DFT results

* Pt1 Si2 Zr6 (P-62m): PET-MAD-S 1.6 (machine-learned potential) unit cell volume 181.8 Å³, number of atoms in the cell 9
* Ti2TaNbRu4 (Pmmm): r2SCAN unit cell volume 120.3 Å³, number of atoms in the cell 8, volume per atom 15.04 Å³
* MgSn2Br6 (P-31m): PET-OMAD-S (machine-learned potential) unit cell volume (9 atoms) 275.6 Å³
* Ca3 Ga2 N4 (C2/c): HSE06 unit cell volume 491.4 Å³, number of formula units Z 4, volume per atom 13.65 Å³